{"formula": "Cs2SbAs", "sg": "Imm2", "xc": "DFT-HSE06", "calculated E_g [eV]": 0.51}
{"formula": "AlZnPd2Ca2", "sg": "Ibam", "xc": "DFT-r2SCAN", "reflectivity for light of wavelength 450 nm [%]": 59, "reflectivity for light of wavelength 550 nm [%]": 74, "reflectivity for light of wavelength 633 nm [%]": 76, "reflectivity for light of wavelength 650 nm [%]": 77}
{"formula": "WV3Ta2", "sg": "R-3m", "xc": "DFT-HSE06", "heat of formation [eV atom⁻¹]": -0.23}
{"formula": "InSbF6", "sg": "C2/m", "case": "[100], [010] shear strain component = +0.75%", "xc": "DFT-r2SCAN", "remark": "doubtful: the cell may not be fully relaxed", "static dielectric constant κ": 9.6}
{"formula": "Rh5Pd", "sg": "P4/mmm", "xc": "DFT-r2SCAN", "spectral width of the hyperbolic regime [eV]": 0.00, "absorptive part ε_2 of the interband dielectric function averaged from 800 to 2500 nm": 76}
{"formula": "Ti2NaCl7", "sg": "P2_1/m", "xc": "r2SCAN+U+rVV10", "average QTAIM charge of Na [e]": 0.92, "average QTAIM charge of Ti [e]": 1.91, "average QTAIM charge of Cl [e]": -0.68}
{"formula": "InAu4Mn", "sg": "P4/mmm", "xc": "DFT-r2SCAN", "atomic volume [Å^3/atom]": 18.0}
{"formula": "Zn3Si7P6", "sg": "I-43m", "xc": "LAK", "heat of formation [eV atom⁻¹]": -0.32}
{"formula": "amorphous (ZrO2)0.773(Y2O3)0.227", "xc": "r2SCAN+rVV10", "remark": "a learned potential made the glass", "mass density [g/cc]": 5.330, "Young's modulus (Y) [GPa]": 131.389, "⟨CN_cation⟩": 6.428, "mean nearest-neighbour bond distance [Å]": 2.195, "energy of formation [eV atom⁻¹]": -3.735}
{"formula": "W4Mn", "sg": "I4/m", "xc": "DFT-r2SCAN", "atomic volume [Å^3/atom]": 15.3}
{"formula": "WTi2MgPb4O12", "sg": "I4/mmm", "xc": "DFT-r2SCAN", "Pb 6s PDOS per atom integrated over occupied states": 1.9, "VBM-referenced center of mass of the occupied Pb 6s partial DOS [eV]": -5.70, "Pb 6p PDOS per atom integrated over occupied states": 0.8, "VBM-referenced center of mass of the occupied Pb 6p partial DOS [eV]": -3.43, "Ti 3d PDOS per atom integrated over occupied states": 2.0, "VBM-referenced center of mass of the occupied Ti 3d partial DOS [eV]": -3.41}
{"formula": "Ga2LaGe2", "sg": "P-3m1", "xc": "DFT-r2SCAN", "G [GPa]": 30.7, "Young's modulus (Y) [GPa]": 80.1, "ν": 0.30, "ρ [g/cc]": 6.17, "inverse volume compressibility [GPa]": 67.7, "universal anisotropy index A^U": 1.7}
{"formula": "CsBrCl2", "sg": "P6_3/mmc", "xc": "mTASK", "calculated E_g [eV]": 3.69}
{"formula": "La5RuSn3", "sg": "P63/mcm", "xc": "DFT-r2SCAN", "volume-normalised absorption cross-section of a small spherical particle in water over 400–700 nm [μm²/μm³]": 16, "volume-normalised absorption cross-section of a small spherical particle in water over 700–1350 nm [μm²/μm³]": 5.9}
{"formula": "YBa", "sg": "Pmmn", "xc": "DFT-PBEsol", "bulk resistivity at room temperature [μΩ cm]": 99.4}
{"formula": "C4H18Ca2Cl4O8", "sg": "P2_1/c", "xc": "r2SCAN+rVV10", "m_e* (2° from [100]) [m₀]": 0.56, "electron effective mass along [010] [m₀]": 0.61, "conduction-band effective mass at 2° from the normal to the (001) plane [m₀]": 2.3}
{"formula": "Zn5Ag4Pd (1 0 1)", "sg": "P4/mmm", "case": "film 6.0 angstroms in thickness", "xc": "DFT-PBEsol", "E_vac − E_F [eV]": 4.20}
{"formula": "ZnTl2SiP4", "sg": "I-42m", "xc": "WC", "θ_D^el [K]": 286.2}
{"formula": "PtMgY", "sg": "Pnma", "xc": "DFT-r2SCAN", "ε″ (interband, 3 eV)": 7.3, "ε″ (interband, 5 eV)": 5.5}
{"formula": "Ga2CuCa2", "sg": "C2/m", "xc": "DFT-r2SCAN", "ε″ (interband, 3 eV)": 6.9, "ε″ (interband, 5 eV)": 5.2}
{"formula": "Ta4SrO11", "sg": "P6_322", "xc": "DFT-r2SCAN", "one-dimensional r.m.s. amplitude of vibration of strontium atoms at 298 K [Å]": 0.075, "one-dimensional r.m.s. amplitude of vibration of tantalum atoms at 298 K [Å]": 0.066, "one-dimensional r.m.s. amplitude of vibration of oxygen atoms at 298 K [Å]": 0.084}
{"formula": "In3Au3Sr", "sg": "Pmmn", "xc": "DFT-r2SCAN", "single-crystal elastic constant C11 [GPa]": 110, "single-crystal elastic constant C12 [GPa]": 63.2, "single-crystal elastic constant C13 [GPa]": 56.0, "single-crystal elastic constant C22 [GPa]": 86.5, "single-crystal elastic constant C23 [GPa]": 54.1, "single-crystal elastic constant C33 [GPa]": 114}
{"formula": "Hf4CN2", "sg": "P1", "case": "P1 order with 25% unlike pairs", "xc": "optPBE-vdW", "density of electronic states g(E) within roughly 0.4 eV on either side of the Fermi level [states/eV per atom]": 0.298}
{"formula": "Nb3B2", "sg": "P4/mbm", "xc": "DFT-r2SCAN", "G [GPa]": 178, "Young's modulus (Y) [GPa]": 429}